First-principles data

Sb2OS2 (P4/nmm) | DFT-HSE06 | computed minimum direct band gap: 0.47 eV | computed fundamental gap including spin–orbit effects: 0.29 eV | computed min. direct gap (incl. SOC): 0.29 eV
AgCuInGaTe4 (I-4), temperature: 300, mass of: Ag, mass: 63.5 | Boltzmann equation in r²SCAN, with Ag's mass set to 63.5 | coherence fraction κ_C/(κ_P + κ_C) at 300 K from r2SCAN BTE calculations with one element's mass modified: 2.00 % | r2SCAN BTE 4ph share of heat-carrying phonon scattering at T = 300 K with mass substitution on one element: 20.0 % | mean free path Λ_50 at which the normalized cumulative κ_lat reaches 0.5 (r²SCAN BTE, one element's mass modified, T = 300 K): 135.7 nm | BTE-calculated LTC along the a axis at 300 K using r2SCAN with one element assigned a different mass: 4.72 W m-1 K-1 | r2SCAN lattice thermal conductivity κ_lat in the b direction at 300 K from the Boltzmann transport equation with one element's mass altered: 4.72 W m-1 K-1 | κ_ph ∥ c (300 K, phonon BTE, DFT-r2SCAN, modified mass for one element): 4.43 W m-1 K-1